We ran PBE on Al2GaSb3 in P3m1 and found that its unit cell volume (Z = 1) is 181.0 Å³ and its volume per atom is 30.17 Å³.
When Nb2Se5 in I4/mmm is calculated with SevenNet-l3i5 (machine-learned potential), the unit cell volume is 596.5 Å³, the number of formula units Z is 2 and the volume per atom is 42.61 Å³.
We ran vdW-DF-cx on Tb2Ba3P4S16 in Pbcn and found that its unit-cell volume is 2421 Å³ and its number of atoms in the cell is 100.
When RhGe in Pm-3m is calculated with LDA, the volume of the conventional unit cell is 27.41 Å³, the number of atoms in the cell is 2 and the volume per atom is 13.71 Å³.
When MoH2F8 in P2_1 is calculated with r2SCAN+rVV10, the cell volume V is 251.7 Å³ and the number of formula units Z is 2.
When Zn3Li2P2H2 in P-3m1 is calculated with r2SCAN, the unit cell volume is 1243 Å³ and the number of atoms in the cell is 72.
When BaSiF6 in R-3m is calculated with PET-MAD-S 1.6 (machine-learned potential), the cell volume (hexagonal axes, Z = 3) is 314.1 Å³.
When LiN3 in R-3m is calculated with PET-OMAD-S (machine-learned potential), the cell volume (hexagonal axes) is 129.9 Å³ and the number of formula units Z is 3.
We ran r2SCAN on ZnPtSr in P-62m and found that its conventional cell volume (Z = 3) is 196.8 Å³ and its volume per atom is 21.87 Å³.
When VHfTa2C3 in Cm is calculated with PBEsol, the volume of the conventional unit cell (Z = 2) is 169.1 Å³.
When CSbO3 in R-3m is calculated with optPBE-vdW, the unit cell volume (hexagonal axes, 30 atoms) is 403.6 Å³ and the volume per atom is 13.45 Å³.
We ran PBE on Zn6AuNi5 in Pmmm and found that its volume of the unit cell is 153.1 Å³, its number of formula units Z is 1 and its volume per atom is 12.76 Å³.
We ran r2SCAN on Pt2WTiSi4 in P2/m and found that its unit cell volume is 118.3 Å³, its number of atoms in the cell is 8 and its volume per atom is 14.79 Å³.
When GeSe in P6_3mc is calculated with r2SCAN+rVV10, the conventional cell volume (4 atoms) is 111.9 Å³ and the volume per atom is 27.98 Å³.
When Sn2Ti2N in P6_3/mmc is calculated with r2SCAN, the conventional cell volume (Z = 2) is 167.8 Å³.
We ran r2SCAN+rVV10 on HfCeSr2As4 in P2/m and found that its conventional cell volume is 210.6 Å³ and its number of atoms in the cell is 8.
We ran r2SCAN on Al2Sc in P6_3/mmc and found that its unit cell volume is 431.3 Å³ and its number of formula units Z is 8.
When AgF in Pm-3m is calculated with PET-OMat-S (machine-learned potential), the unit cell volume is 27.70 Å³ and the number of atoms in the cell is 2.
We ran vdW-DF on K2PtCl6-type TiRb2Cl6 and found that its conventional cell volume (36 atoms) is 1085 Å³ and its volume per atom is 30.15 Å³.
We ran LDA on Ta in Im-3m and found that its unit-cell volume is 34.34 Å³, its number of atoms in the cell is 2 and its volume per atom is 17.17 Å³.
We ran r2SCAN+U on orthorhombic VPO4 in Cmcm and found that its conventional cell volume (24 atoms) is 258.0 Å³ and its volume per atom is 10.75 Å³.
We ran PBEsol on HgSn5Se6 in C2/m and found that its volume of the unit cell is 616.9 Å³, its number of formula units Z is 2 and its volume per atom is 25.70 Å³.
We ran PBE on GaScO3 in Pnma and found that its volume of the unit cell (Z = 4) is 208.4 Å³ and its volume per atom is 10.42 Å³.
When Pt3OsY2Si4 in P-4m2 is calculated with r2SCAN, the unit cell volume is 169.0 Å³, the number of formula units Z is 1 and the volume per atom is 16.90 Å³.